First-principles data

compound, symmetry, method, result
rock-salt SrO, Fm-3m, GGA-PBE, unit cell volume 140.0 Å³; number of formula units Z 4
yttrium platinum germanide (YPt4Ge), No. 51, GGA-PBEsol, unit cell volume (Z = 2) 204.0 Å³
magnesium cadmium chloride (MgCdCl2), No. 194, vdW-DF-C09, unit cell volume (8 atoms) 200.0 Å³
intermetallic TaNbRu4Pt2, No. 139, r2SCAN+rVV10, unit cell volume 234.1 Å³; number of atoms in the cell 16
intermetallic Cs2PbSnBi2, No. 62, r2SCAN meta-GGA, unit cell volume (Z = 4) 1207 Å³; volume per atom 50.29 Å³
intermetallic Hf4RhIn, No. 123, PET-OMAD-S (machine-learned potential), unit cell volume (Z = 1) 119.8 Å³
intermetallic TiTaWPt, No. 99, r2SCAN meta-GGA, unit cell volume 64.91 Å³; number of atoms in the cell 4
Ca2TiSnO6, P4/mmm, MACE-MPA-0 (machine-learned potential), unit cell volume 125.8 Å³; number of atoms in the cell 10